Computed values

formula	space group	method	DOS(E<sub>F</sub>) [per eV per atom]
La3Cu3Ga2	Cmcm	r2SCAN	0.96
TmAl	Pbcm	r2SCAN	0.63
Cr5Ge3	I4/mcm	r2SCAN	0.62
Dy<sub>2</sub>RhSi<sub>3</sub>	P6<sub>3</sub>/mmc	r2SCAN	0.25
MgCuSn	P6<sub>3</sub>mc	r2SCAN	0.45
YCoGe3	I4mm	r2SCAN	0.30
NbRhPt<sub>3</sub>	Cmcm	r2SCAN	0.82
Lu<sub>2</sub>FeC<sub>4</sub>	Ibam	r2SCAN	0.018
MnAu<sub>3</sub>Al<sub>2</sub>	Cmmm	r2SCAN	0.29
La<sub>3</sub>Ag<sub>2</sub>Sn<sub>4</sub>	C2/m	r2SCAN	0.38
Pt<sub>12</sub>Zn<sub>3</sub>Ge	P4/mmm	r2SCAN	0.82
Re<sub>6</sub>P<sub>13</sub>	R-3	r2SCAN	0.38